Simulation summary

Within r²SCAN+U, Sr3Cu2O5 in No. 71 is found to have a magnetic moment of 0.00 μB per formula unit.
Within r2SCAN meta-GGA, ScRh4PtP in No. 123 is found to have a magnetic moment of 0.00 μB per formula unit.
MnIrPtAl in No. 216 was studied in MS0 (remark: another spin order may be lower), where its magnetic moment equals 4.58 μB per formula unit.
Within r²SCAN+D4, La2GeI2 in No. 166 is found to have a magnetic moment of 0.00 μB per formula unit.
LiTi2N3 in No. 71 was studied in r2SCAN meta-GGA, where its magnetic moment equals 0.00 μB per formula unit.
Within r²SCAN+rVV10, Rb3TaO4 in Pnma is found to have a magnetic moment of 0.00 μB per formula unit.
Cs4SrNp3O12 in No. 229 was studied in r2SCAN meta-GGA, where its magnetic moment equals 0.00 μB per formula unit.
Within HSE03, Fe3SnTe2 in No. 194 (remark: another spin order may be lower) is found to have a magnetic moment of 8.7 μB per formula unit.
Within r2SCAN meta-GGA, Ti4O7 in No. 2 (remark: in its own antiferromagnetic order) is found to have a magnetic moment of 0.00 μB per formula unit.
Mn6RuPd in Pm-3 was studied in DFT-LDA (remark: not the ground state), where its magnetic moment equals 13.74 μB per formula unit.
Within r²SCAN+rVV10, PbInBr3 in No. 63 is found to have a magnetic moment of 0.00 μB per formula unit.
La9Ni5O19 in No. 123 was studied in r2SCAN meta-GGA, where its magnetic moment equals 0.00 μB per formula unit.
Rb2KYF6 in No. 14 was studied in HSE06 hybrid DFT, where its magnetic moment equals 0.00 μB per formula unit.
Within r²SCAN+rVV10, Y5C18P4 in No. 150 is found to have a magnetic moment of 0.00 μB per formula unit.
CoC2N2S2 in No. 12 was studied in HSE06 hybrid DFT (remark: other calculations of this phase find no net moment), where its magnetic moment equals 3.00 μB per formula unit.
Rb2TlGaS4 in No. 121 was studied in r2SCAN meta-GGA, where its magnetic moment equals 0.00 μB per formula unit.
Mg3Cu4O7 in No. 160 was studied in DFT (PBE) (remark: another spin order may be lower), where its magnetic moment equals 0.99 μB per formula unit.
Pt5Ni2 in I4/mmm was studied in MS-PBEl (remark: another spin order may be lower), where its magnetic moment equals 2.07 μB per formula unit.
Within r2SCAN meta-GGA, KLiO2 in C2/m is found to have a magnetic moment of 0.00 μB per formula unit.
Within r²SCAN+rVV10, Tl2Te in No. 166 is found to have a magnetic moment of 0.00 μB per formula unit.
Within DFT (PBEsol), Bi3AsSe2 in C2/c is found to have a magnetic moment of 0.00 μB per formula unit.
BaOs2Si2 in No. 139 was studied in r2SCAN meta-GGA, where its magnetic moment equals 0.00 μB per formula unit.
Within AM05, Sc3VO6 in R3 (remark: another spin order may be lower) is found to have a magnetic moment of 2.0 μB per formula unit.
LiSrGe2 in No. 62 was studied in DFT (PBE), where its magnetic moment equals 0.00 μB per formula unit.
Li2Ba2Ir2O9 in No. 5 was studied in r2SCAN meta-GGA, where its magnetic moment equals 0.00 μB per formula unit.
Within r²SCAN+rVV10, K3Ge(OH)S3·H2O in P-1 is found to have a magnetic moment of 0.00 μB per formula unit.
Within r2SCAN meta-GGA, K2S2O7 in No. 15 is found to have a magnetic moment of 0.00 μB per formula unit.
filled skutterudite CeFe4P12 in No. 204 was studied in revPBE+D3, where its magnetic moment equals 0.00 μB per formula unit.
Within HSE06 hybrid DFT, Cu5SiO4 in No. 14 is found to have a magnetic moment of 0.00 μB per formula unit.
GaAl7N8 in No. 8 was studied in HSE06 hybrid DFT, where its magnetic moment equals 0.00 μB per formula unit.
Mg5Hf3 in No. 187 was studied in r²SCAN+rVV10, where its magnetic moment equals 0.00 μB per formula unit.
Within DFT (PBE), SmTmO3 in Pnma (remark: 4f moments left out) is found to have a magnetic moment of 0.00 μB per formula unit.